Calculated properties

formula  space group  method  result
beta-dialuminium titanium pentaoxide  -  r²SCAN+U  unit cell volume (Z = 4) 325.4 Å³
Li<sub>2</sub>BaMg<sub>2</sub>Ge<sub>2</sub>  R-3m, rhombohedral  PET-OMAD-S (machine-learned potential)  unit cell volume (hexagonal axes) 468.3 Å³; number of formula units Z 3
NaLiBi<sub>2</sub>O<sub>6</sub>  R3, rhombohedral  WC  unit cell volume (hexagonal axes) 411.5 Å³; number of formula units Z 3
LaY<sub>3</sub>H<sub>6</sub>  R-3m, rhombohedral  r²SCANh  unit cell volume (hexagonal axes) 432.6 Å³; number of atoms in the cell 30; volume per atom 14.42 Å³
BAl<sub>2</sub>P<sub>2</sub>As  I-4m2, tetragonal  PBE+D3  unit cell volume (Z = 2) 219.9 Å³
C40 tantalum disilicide  -  PBEsol  unit cell volume (9 atoms) 128.9 Å³; volume per atom 14.32 Å³
TiW2Al6  C222  SOGGA  unit cell volume (Z = 2) 277.6 Å³
SrAg2Pt  Cmcm  PET-OMat-S (machine-learned potential)  unit cell volume (16 atoms) 364.6 Å³
CsC<sub>8</sub>P  Pnma, orthorhombic  r²SCAN+rVV10  unit cell volume 595.6 Å³; number of formula units Z 4
Te7O12F4  P1  r²SCAN+rVV10  unit cell volume 342.9 Å³; number of atoms in the cell 23; volume per atom 14.91 Å³
Sr<sub>2</sub>SnNbO<sub>6</sub>  P4/mmm, tetragonal  PET-MAD-S 1.6 (machine-learned potential)  unit cell volume (Z = 1) 133.7 Å³
SrLaIr<sub>4</sub>Ge<sub>4</sub>  Cmmm, orthorhombic  PBEsol  unit cell volume 367.6 Å³; number of formula units Z 2
Pb<sub>12</sub>Ti<sub>11</sub>MoO<sub>35</sub>F  P4mm, tetragonal  r2SCAN  unit cell volume (60 atoms) 781.2 Å³
HfPtGe  P6<sub>3</sub>mc, hexagonal  PET-MAD-S 1.6 (machine-learned potential)  unit cell volume 106.0 Å³; number of formula units Z 2; volume per atom 17.67 Å³
Ta4W3  P6/mmm  MS1  unit cell volume (Z = 1) 121.6 Å³
Ca<sub>2</sub>LuInTe<sub>4</sub>  Cmmm, orthorhombic  r2SCAN  unit cell volume (16 atoms) 525.3 Å³; volume per atom 32.83 Å³
CsRbLi<sub>2</sub>Br<sub>4</sub>  Imm2, orthorhombic  PBEsol  unit cell volume 513.2 Å³; number of atoms in the cell 16
BaSrCaTcO<sub>6</sub>  I-4, tetragonal  SevenNet-0 (machine-learned potential)  unit cell volume (20 atoms) 294.1 Å³
LaTaSi  P4/nmm, tetragonal  r2SCAN  unit cell volume 139.6 Å³; number of atoms in the cell 6
TlAsF<sub>4</sub>  C2, monoclinic  PBEsol  unit cell volume 226.5 Å³; number of atoms in the cell 12; volume per atom 18.88 Å³
CaPbMo<sub>2</sub>O<sub>8</sub>  I-4, tetragonal  SevenNet-l3i5 (machine-learned potential)  unit cell volume (24 atoms) 350.9 Å³
TiZnNi<sub>6</sub>  Cmmm, orthorhombic  PBEsol  unit cell volume (Z = 2) 178.0 Å³; volume per atom 11.13 Å³
Rb<sub>2</sub>LiNF<sub>6</sub>  Fm-3m, cubic  r2SCAN  unit cell volume (Z = 4) 517.4 Å³
CsBrClF  P4mm  r²SCAN+rVV10  unit cell volume 123.6 Å³; number of formula units Z 1
Mg<sub>4</sub>Sb<sub>2</sub>O  I4/mmm, tetragonal  HSE06  unit cell volume 268.3 Å³; number of formula units Z 2; volume per atom 19.16 Å³
TiZr<sub>2</sub>N  Immm, orthorhombic  r²SCAN+D3(BJ)-ATM  unit cell volume (Z = 2) 134.1 Å³
cadmium tin diphosphide  P-4m2, tetragonal  HSE06  unit cell volume 101.7 Å³; number of atoms in the cell 4
AuAgTe4  P2/c  r2SCAN  unit cell volume 352.5 Å³; number of formula units Z 2; volume per atom 29.37 Å³
barium zirconium oxide  Imma, orthorhombic  r2SCAN  unit cell volume 297.4 Å³; number of formula units Z 4
Ba<sub>4</sub>SbTe<sub>2</sub>I  I4/mmm, tetragonal  PET-OMAD-S (machine-learned potential)  unit cell volume 682.1 Å³; number of formula units Z 2
LiSc<sub>2</sub>Te<sub>4</sub>  R-3m, rhombohedral  r²SCAN+rVV10  unit cell volume (hexagonal axes, 21 atoms) 585.7 Å³; volume per atom 27.89 Å³
CoPt2  I4/mmm  EAM (force field)  unit cell volume (Z = 2) 81.61 Å³